[HSE] gamma-titanium monoaluminide, -3% uniaxial strain along [001], other dimensions held: density of states N(E) averaged over approximately EF ± 0.2 eV = 0.559 states/eV per atom, Fermi-surface average of vF = 5.447 10⁵ m/s, strain energy per atom = 9.461 meV/atom, applied uniaxial stress (σ > 0 for tension) = -5.848 GPa
[PET-OMat-S (machine-learned potential)] Rb₂LaReN₄ (space group I4̄) (remark: doubtful: it relaxed to a cell whose proportions differ from the given one's by over 8%): atomic volume = 22.6 Å3/atom